DFT results

Crystal; Symmetry; Method; Result
magnesium selenate; Cmcm, No. 63; PBE; "unit-cell volume 305.5 Å³; number of atoms in the cell 24"
Fe5PtPdNi; Amm2; MACE-MPA-0 (machine-learned potential); "unit-cell volume 206.9 Å³; number of atoms in the cell 16; volume per atom 12.93 Å³"